KVO2(SeO4)·H2O [P21/c] by r2SCAN → pressure coefficient of the band gap dE_g/dP 4.8 meV/GPa, calculated dE_g/d ln V -0.18 eV, calculated aV (lowest direct gap) -0.37 eV, bulk modulus under hydrostatic loading 37.4 GPa
C14H8CuF4N4O4 [P-1] by r2SCAN+rVV10 → net magnetization 0.0 μB per atom
a-Si0.55K0.3Na0.15O1.325 by r2SCAN+rVV10 (remark: a learned potential made the glass) → Cahill-Pohl minimum thermal conductivity at 300 K 0.82 W/m-K, glass-limit thermal conductivity from Cahill's formula for T ≫ ΘD 0.90 W/m-K, longitudinal acoustic velocity 4.74 km/s, transverse sound speed cT 2.71 km/s
C10H10Cl2CdN6O2 [P-1] by r2SCAN+D3(BJ) → volume 11 Å³ per atom
Be2Si2As3P [C2] by r2SCAN → high-frequency dielectric constant ε∞ 9.41, ε_ionic 1.03, index of refraction (n) 3.07, n_max − n_min 0.038, sub-bandgap reflectance 0.258, αe 25.8 Å³ per formula unit
BaFe6As4O20 [Pm] by r2SCAN+U → net magnetization 0.0 μB per atom
PtBiTe [Pmn21] by vdW-DF-cx → calculated E_gap 0.0 eV; vs observed: PtBiTe (pyrite type): band gap 0 eV (a metal, no gap)
Fm-3m PbS(100) on Ima2 Sr2In2O5(100) by r2SCAN+rVV10 → shortest film–substrate distance 2.17 angstrom